Calculated properties

We ran DFT (r2SCAN) on MnFeCo2Ni2GaGe (P-4m2) and found that its net magnetic moment is 11.35 μB per formula unit.

When Rb4(O2)3 (P1) is calculated with r²SCAN+rVV10 (remark: the magnetic order is undecided), the net magnetic moment is 1.0 μB/formula unit.

We ran HISS on Ag2NiPbO4 (P2/m) (remark: not the ground state) and found that its magnetic moment is 2.0 μB/formula unit.

When FeMoO4Cl (P4/nmm) is calculated with r²SCAN+U, the net magnetisation per formula unit is 0.00 Bohr magnetons.